Computed values

tetragonal Mg$_{3}$WRh$_{4}$ intermetallic [I4/mmm, No. 139] | DFT (r2SCAN) | C$_{abs}$/V of a small sphere in water (400–700 nm) 12 μm²/μm³ | C$_{abs}$/V of a small sphere in water (700–1350 nm) 4.2 μm²/μm³
monoclinic calcium vanadium oxide CaVO$_{3}$ [C2/c, No. 15] | hybrid DFT (HSE06) | largest sphere-integrated V moment magnitude 0.76 Bohr magnetons
tetragonal Ag$_{8}$Al intermetallic [I4/mmm, No. 139], (001) slab, t$_{film}$ = 8.1 Å | DFT-PBEsol (remark: doubtful: the k-mesh, or the interpolation on it, may be too coarse) | average DOS within approximately ±0.2 eV of the Fermi level 0.392 states/eV per atom
CdZnTe$_{2}$ (112) [zincblende (110)] covered by KHoS$_{2}$ (10$\bar{1}$4) | r2SCAN+rVV10 with HSE06 band edges (remark: 4f levels left out) | hole barrier from KHoS$_{2}$ into CdZnTe$_{2}$ -1.19 eV | electron barrier from CdZnTe$_{2}$ into KHoS$_{2}$ 0.46 eV
orthorhombic BaMgGeS$_{4}$ [Fdd2, No. 43] | hybrid DFT (HSE06) | theoretical E$_{g}$^dir 3.88 eV | bandgap calculated with spin–orbit coupling (SOC) 3.84 eV
tetragonal NdMn$_{4}$Al$_{8}$ intermetallic [I4/mmm, No. 139] | DFT (r2SCAN) (remark: With all its spins parallel, the crystal lies 7.5 meV per spin above this order in r2SCAN, which is far less than in the model. So its spins don't follow the model, and none of these values can be relied on) | bandwidth of spin-wave excitations 280 meV | maximum spin wave speed c$_{max}$ 89 km s⁻¹
rhombohedral rubidium tin phosphide RbSnP [R3m, No. 160] | PBEsol+D3 | average volume per atom 30 Å3/atom
monoclinic niobium palladium sulfide Nb$_{2}$PdS$_{5}$ [C2/m, No. 12] | r2SCAN + SOC (remark: The undoped crystal's own electrons and holes change the coefficient by 10 μV/K or more up to 10²¹ per cm³ at 300 K, up to 10²¹ at 600 K and up to 10²¹ at 900 K, and the second set's often at heavier doping and lower temperature too. Those values, of which some even have their sign reversed, hang on the overlap, and on giving electrons and holes the same relaxation time. r2SCAN can close a real gap. HSE06 gives these bands no gap) | σ/τ (undoped, best-conducting axis, 300 K) 30 ×10¹⁸ per Ω m s | σ/τ (undoped, best-conducting axis, 600 K) 34 ×10¹⁸ per Ω m s | σ/τ (undoped, best-conducting axis, 900 K) 37 ×10¹⁸ per Ω m s | undoped σ/τ along the second-best conducting axis at 300 K 27 ×10¹⁸ per Ω m s | undoped σ/τ along the second-best conducting axis at 600 K 31 ×10¹⁸ per Ω m s | undoped σ/τ along the second-best conducting axis at 900 K 36 ×10¹⁸ per Ω m s
MgCdTe2 [I-42d], interstitial H, in the growth that favours it most | r2SCAN+rVV10 with HSE06 band edges | formation energy at the VBM for charge state +1 0.95 eV | formation energy at the VBM for charge state -1 3.34 eV
tetragonal Hf$_{2}$Pd$_{9}$Ag intermetallic [P4/mmm, No. 123] | DFT (r2SCAN) | unscreened plasma energy of the conduction electrons 4.01 eV | unscreened plasma energy (minimum over polarisation directions) 2.35 eV | ħω of the lowest plasmon 9.23 eV | percentage of solar radiation absorbed by an opaque slab 44 % | T$_{lum}$ (film thickness 10 nm) 11 % | hyperbolic spectral bandwidth Δ(ħω) 0.00 eV
tetragonal Gd$_{2}$Mg$_{3}$Si$_{3}$O$_{12}$(110) surface [I4$_{1}$/acd, No. 142] | DFT (r2SCAN) | surface energy per unit area 2.1 J/m^2
rhombohedral ordered Sr$_{0.25}$Ca$_{0.75}$CO$_{3}$ [R32, No. 155] | DFT (r2SCAN) | powder d$_{eff}$ 0.96 pm/V | max. d$_{SHG}$ (all polarizations parallel) 1.40 pm/V | Miller's delta 0.244 pm/V